At the HSE06 level, Al₅In₃ [Amm2] shows a unit-cell volume (16 atoms) of 349.4 Å³.
At the r2SCAN+rVV10 level, Bi₂Ge₂Se₅ [P3̄m1] shows a unit-cell volume of 233.0 Å³ and a number of atoms in the cell of 9.
According to PBEsol, AlBN2 [P-4m2] has a unit-cell volume of 32.25 Å³ and a number of formula units Z of 1.
At the SevenNet-0 (machine-learned potential) level, K₂La₂ZrSn₃O₁₂ [I4mm] shows a unit-cell volume (Z = 2) of 561.4 Å³ and a volume per atom of 14.04 Å³.
According to r2SCAN, Y4IrTe [Pnma] has a unit-cell volume of 640.1 Å³ and a number of formula units Z of 4.
At the rVV10 level, Sb₄Se₃ [R3̄m] shows a unit-cell volume (hexagonal axes) of 622.8 Å³, a number of formula units Z of 3 and a volume per atom of 29.66 Å³.
According to r2SCAN, Sc₄HfSiO₄(AsO₄)₄ [Imma] has a unit-cell volume (Z = 4) of 1366 Å³.
According to SOGGA, LaMo5 [P4/mmm] has a unit-cell volume (6 atoms) of 104.5 Å³.
According to BEEF-vdW, Ba₃Pd₈ [R3m] has a unit-cell volume (hexagonal axes, Z = 3) of 763.3 Å³ and a volume per atom of 23.13 Å³.
According to LDA, Hf₄CN₂ [I4/mmm] has a unit-cell volume of 182.0 Å³, a number of atoms in the cell of 14 and a volume per atom of 13.00 Å³.
According to LDA, GeTe [P6₃/mmc] has a unit-cell volume (Z = 2) of 104.0 Å³ and a volume per atom of 26.01 Å³.
According to r2SCAN, CuAl2-type Mo₂B has a unit-cell volume of 145.7 Å³ and a number of atoms in the cell of 12.
According to HSE06, RbAuH₂ [R3̄m] has a unit-cell volume (hexagonal axes, Z = 3) of 312.8 Å³ and a volume per atom of 26.07 Å³.
According to MACE-MPA-0 (machine-learned potential), Sr₂NbZrO₆ [P4/mmm] has a unit-cell volume of 141.7 Å³, a number of formula units Z of 1 and a volume per atom of 14.17 Å³.
According to MS1, Ti4CdSiC2 [P-6m2] has a unit-cell volume (Z = 1) of 111.3 Å³.
At the HSE06 level, FeNiO₃ [R3̄] shows a unit-cell volume (hexagonal axes) of 290.1 Å³ and a number of formula units Z of 6.
At the MS-B86bl level, HfPt₂ [I4/mmm] shows a unit-cell volume of 101.1 Å³, a number of formula units Z of 2 and a volume per atom of 16.86 Å³.
At the r2SCAN level, LuScAl [P4mm] shows a unit-cell volume of 135.8 Å³, a number of formula units Z of 2 and a volume per atom of 22.63 Å³.
According to HSEsol+SOC, Ta₁₀MoW [C2/m] has a unit-cell volume (24 atoms) of 414.4 Å³.
According to LDA, TiPt₅P [P4/mmm] has a unit-cell volume of 103.5 Å³ and a number of atoms in the cell of 7.
At the r2SCANh level, Ag₂GeSeS₂ [Cmc2₁] shows a unit-cell volume (24 atoms) of 564.5 Å³.
According to HSE06, SiN [Pbca] has a unit-cell volume (Z = 8) of 188.6 Å³ and a volume per atom of 11.79 Å³.
According to r2SCAN, Zr₃TiRh₂ [P4/mmm] has a unit-cell volume (6 atoms) of 111.1 Å³ and a volume per atom of 18.52 Å³.
According to PBEsol, Mg₂AgLa [Fm3̄m] has a unit-cell volume (16 atoms) of 367.3 Å³.
According to r2SCAN+D3(BJ)-ATM, Sc₂InAl₃N₆ [Pm] has a unit-cell volume (Z = 1) of 119.6 Å³.
According to r2SCAN+rVV10, Ag₂ZnTeI₂ [P3m1] has a unit-cell volume (12 atoms) of 384.4 Å³ and a volume per atom of 32.03 Å³.
At the r2SCAN+rVV10 level, Na2SiO3 [Cmc21] shows a unit-cell volume of 302.2 Å³ and a number of atoms in the cell of 24.
According to AM05, SrPt3Ag2 [P6/mmm] has a unit-cell volume (6 atoms) of 114.1 Å³.
At the PBEsol level, NiAl₃ [C2/m] shows a unit-cell volume (8 atoms) of 111.1 Å³.
According to r2SCAN, CaFeRuGe2 [I-4m2] has a unit-cell volume (10 atoms) of 174.1 Å³.
At the PET-OMAD-S (machine-learned potential) level, Nb₃CN₂ [P6̄2m] shows a unit-cell volume of 65.11 Å³ and a number of atoms in the cell of 6.
At the PBEsol level, SrAuSi₃ [I4mm] shows a unit-cell volume (10 atoms) of 189.9 Å³.